First-principles data

Compound  Space group  System  Method  Remark  Result
RbTlO₂  R-3m  electrons in the conduction band  HSE06 + spin-orbit coupling  -  Seebeck coefficient α for a doping density of 1e+18/cm³ at 600 K -432 uV/K; Seebeck coefficient α for a doping density of 1e+19/cm³ at 600 K -239 uV/K; Seebeck coefficient α for a doping density of 1e+20/cm³ at 600 K -85 uV/K
TaMnCoAl  F-43m  p-type conduction  HSE06 + spin-orbit coupling  -  Seebeck coefficient α for a doping density of 1e+18/cm³ at 600 K 622 uV/K; Seebeck coefficient α for a doping density of 1e+19/cm³ at 600 K 426 uV/K; Seebeck coefficient α for a doping density of 1e+20/cm³ at 600 K 243 uV/K; Seebeck coefficient α for a doping density of 1e+21/cm³ at 600 K 127 uV/K
Ba2ZnSb2  Ibam  electrons  r2SCAN + spin-orbit coupling  The undoped crystal's own electrons and holes change the coefficient by 10 μV/K or more up to 10¹⁹ per cm³ at 600 K and up to 10²⁰ at 900 K, and the second set's often at heavier doping and lower temperature too. Those values, of which some even have their sign reversed, hang on the gap, and on giving electrons and holes the same relaxation time. r2SCAN usually makes a gap too narrow. HSE06 gives these bands a gap of 0.58 eV  Seebeck coefficient α for a doping density of 1e+18/cm³ at 600 K -62 uV/K; Seebeck coefficient α for a doping density of 1e+19/cm³ at 600 K -386 uV/K; Seebeck coefficient α for a doping density of 1e+20/cm³ at 600 K -232 uV/K; Seebeck coefficient α for a doping density of 1e+21/cm³ at 600 K -88 uV/K
cubic antiperovskite Ca₃BiN  -  p-type conduction  r2SCAN + spin-orbit coupling  The undoped crystal's own electrons and holes change the coefficient by 10 μV/K or more up to 10¹⁸ per cm³ at 600 K and up to 10¹⁹ at 900 K, and the second set's often at heavier doping and lower temperature too. Those values hang on the gap, and on giving electrons and holes the same relaxation time. r2SCAN usually makes a gap too narrow. HSE06 gives these bands a gap of 0.63 eV  Seebeck coefficient α for a doping density of 1e+18/cm³ at 600 K 335 uV/K; Seebeck coefficient α for a doping density of 1e+19/cm³ at 600 K 216 uV/K; Seebeck coefficient α for a doping density of 1e+20/cm³ at 600 K 82 uV/K